Calculated properties

Q: What does DFT-r2SCAN give for cubic YAu5 (F-43m)?
A: The distance to the convex hull is 50 meV per atom, the cohesive energy is 4.01 eV atom⁻¹, the density of states at the Fermi level is 0.49 per eV per atom, the bare electronic specific heat coefficient γ is 7.02 mJ/(mol K²), the volumetric mass density is 15.28 g/cm³ and the ΔEf with SOC is -0.486 eV atom⁻¹.

Task: estimate the PBEsol+DMFT result for a film, in (10-10) orientation, of Y6MnSn2 (slab thickness of about 14 Å, indexed in the ordered cell, Sn atoms nearest the surface replaced with Pb).
Answer: electronic heat capacity coefficient 25.110 mJ/(mol K²)

Q: What does DFT-r2SCAN give for tetragonal BeZnGe2As4 (I-42m)?
A: The isochoric heat capacity CV at T = 50 K is 46.4 J/(mol K), the isochoric heat capacity CV at T = 100 K is 105.6 J/(mol K), the isochoric heat capacity CV at T = 200 K is 159.2 J/(mol K), the isochoric heat capacity CV at T = 298 K is 178.4 J/(mol K), the isochoric heat capacity CV at T = 600 K is 193.6 J/(mol K) and the isochoric heat capacity CV at T = 1000 K is 197.6 J/(mol K).

Task: estimate the PBEsol+DMFT result for the (110) surface of WRu2Si (P4/mmm) (4.0 Å film).
Answer: electronic heat capacity coefficient 11.748 mJ/(mol K²)

Q: What does PBEsol+DMFT give for tetragonal BaRh2Ge2 (I4/mmm)?
A: The electronic heat capacity coefficient is 3.140 mJ/(mol K²).

Task: estimate the DFT-r2SCAN result for orthorhombic La3Y3Si4 (Amm2).
Answer: distance to the convex hull 94 meV per atom, cohesive energy 4.96 eV atom⁻¹, density of states at the Fermi level 0.70 per eV per atom, bare electronic specific heat coefficient γ 16.4 mJ/(mol K²) and volumetric mass density 5.15 g/cm³

Q: What does PBEsol+DMFT give for CdI2-type vanadium ditelluride (VTe2) (+4.5% [1-100]/[11-20] shear strain)?
A: The electronic heat capacity coefficient is 18.780 mJ/(mol K²).

Task: estimate the DFT-r2SCAN result for cubic Ba2SnRuO6 (Fm-3m).
Answer: distance to the convex hull 61 meV per atom, cohesive energy 5.26 eV atom⁻¹, density of states at the Fermi level 0.07 per eV per atom, bare electronic specific heat coefficient γ 1.6 mJ/(mol K²), volumetric mass density 7.21 g/cm³ and ΔEf with SOC -2.192 eV atom⁻¹

Q: What does r2SCAN+U give for monoclinic Bi5Fe2O12 (C2/m)?
A: The phonon contribution to the entropy (T = 50 K) is 51 J/(mol K), the phonon contribution to the entropy (T = 100 K) is 146 J/(mol K), the phonon contribution to the entropy (T = 200 K) is 332 J/(mol K), the phonon contribution to the entropy (T = 298 K) is 483 J/(mol K), the phonon contribution to the entropy (T = 600 K) is 785 J/(mol K) and the phonon contribution to the entropy (T = 1000 K) is 1020 J/(mol K).

Task: estimate the r2SCAN+U result for monoclinic ZnScMo3O8 (Cc).
Answer: isochoric heat capacity CV at T = 50 K 31 J/(mol K), isochoric heat capacity CV at T = 100 K 92 J/(mol K), isochoric heat capacity CV at T = 200 K 192 J/(mol K), isochoric heat capacity CV at T = 298 K 247 J/(mol K), isochoric heat capacity CV at T = 600 K 302 J/(mol K) and isochoric heat capacity CV at T = 1000 K 316 J/(mol K)

Q: What does r2SCAN+rVV10 give for Ba(NH3)2Br2 (R-3m)?
A: The phonon contribution to the entropy (T = 50 K) is 35 J/(mol K), the phonon contribution to the entropy (T = 100 K) is 91 J/(mol K), the phonon contribution to the entropy (T = 200 K) is 177 J/(mol K), the phonon contribution to the entropy (T = 298 K) is 239 J/(mol K), the phonon contribution to the entropy (T = 600 K) is 361 J/(mol K) and the phonon contribution to the entropy (T = 1000 K) is 463 J/(mol K).

As measured, Li (Im-3m) has a cohesive energy of 38 kcal/mol (bcc), a Sommerfeld coefficient of 1.63 mJ/(mol K²) (bcc) and a density of 0.534 g/cm³ (specific gravity).
Q: What does DFT-r2SCAN give for Li (Im-3m)?
A: The distance to the convex hull is 0.0 meV per atom, the cohesive energy is 1.58 eV atom⁻¹, the density of states at the Fermi level is 0.43 per eV per atom, the bare electronic specific heat coefficient γ is 1.02 mJ/(mol K²) and the volumetric mass density is 0.55 g/cm³.

Task: estimate the DFT-r2SCAN result for triclinic KHgPd2F8 (P-1).
Answer: distance to the convex hull 72 meV per atom, cohesive energy 3.12 eV atom⁻¹, density of states at the Fermi level 0.19 per eV per atom, bare electronic specific heat coefficient γ 5.3 mJ/(mol K²), volumetric mass density 5.46 g/cm³ and ΔEf with SOC -1.735 eV atom⁻¹

Q: What does a learned potential, harmonic, on a structure that the potential relaxed and DFT didn't give for Nowotny–Juza LiMgAs?
A: The MLIP ratio of the top to the bottom of the first phonon gap (1 if gapless) is 1.15, the ZPE (MLIP) is 43.7 meV per atom and the vibrational contribution to the entropy at T = 298 K (ML potential) is 77.1 J/(mol K).

When unstrained LuNi2B2C (I4/mmm) is measured, the Sommerfeld coefficient is 19.5 mJ/(mol K²) (single crystal).
Task: estimate the PBEsol+DMFT result for tetragonal lutetium nickel borocarbide (LuNi2B2C) (I4/mmm) (+0.5% axial strain in the [001] direction).
Answer: electronic heat capacity coefficient 9.912 mJ/(mol K²)

Task: estimate the DFT-r2SCAN result for hexagonal Hf6IrAl2 (P-62m).
Answer: distance to the convex hull 12 meV per atom, cohesive energy 6.32 eV atom⁻¹, density of states at the Fermi level 0.88 per eV per atom, bare electronic specific heat coefficient γ 18.54 mJ/(mol K²), volumetric mass density 12.12 g/cm³ and ΔEf with SOC -0.496 eV atom⁻¹